At the r2SCAN+rVV10 level, LuBi3O6 [R3, rhombohedral] shows a crystal density of 9.75 g/cc, a signed distance to the hull of all other phases (positive above) of 66 meV atom⁻¹ and an atomisation energy per atom of 4.85 eV/atom.
In experiments on CaGa2As2 (trigonal), the density is 4.793 g/cm³ (200 K, calculated from X-ray cell). According to r2SCAN meta-GGA, CaGa2As2 [R-3m, rhombohedral] has a crystal density of 4.77 g/cc, a signed distance to the hull of all other phases (positive above) of -21 meV atom⁻¹ and an atomisation energy per atom of 3.48 eV/atom.
According to r2SCAN meta-GGA, Ba2RhGe [P-6m2] has a crystal density of 5.87 g/cc, an atomisation energy per atom of 3.89 eV/atom and a N(E_F) of 0.68 per eV per atom.
At the r2SCAN meta-GGA level, K6Au3S2 [Immm, orthorhombic] shows a spin polarization of the current (negative for minority spin) of 0.0 %, a smallest principal plasma frequency of 0.38 eV, an intraband plasma frequency maximised over crystal directions of 3.45 eV, a resistivity–MFP product of 60.7 10⁻¹⁶ Ω m², a minimum ρλ over the transport axes of 40.9 10⁻¹⁶ Ω m² and a Fermi speed of 8.51 10⁵ m/s.
According to r2SCAN meta-GGA, BaPb(CO3)2 [Pmn2_1, orthorhombic] has a crystal density of 5.37 g/cc, a signed distance to the hull of all other phases (positive above) of 3 meV atom⁻¹ and an atomisation energy per atom of 5.68 eV/atom.
According to r2SCAN meta-GGA, Sr4NiAu [Pmc2_1, orthorhombic] has a heat of formation of -0.19 eV/atom.
At the r2SCAN meta-GGA level, Ta2WCu [P4/mmm, tetragonal] shows a D(E) averaged from about 0.2 eV below to about 0.2 eV above E_F of 0.842 states/eV per atom, a ⟨v_F⟩ of 3.126 10⁵ m/s, a VRH shear modulus G of 64.06 GPa, an aggregate Young's modulus Y (VRH) of 175.2 GPa, a C11 of 318.5 GPa and a C12 of 205.3 GPa.
According to r2SCAN meta-GGA, ThCr2Si2-type LaCo2Si2 [I4/mmm, tetragonal] has a site magnetic moment (max.) of 0.76 Bohr magnetons, a net magnetization of 0.00 T, an absolute spin polarisation at the Fermi level of 0.0 % and an energy change from FM to the most stable non-FM ordering of -25 meV per magnetic atom.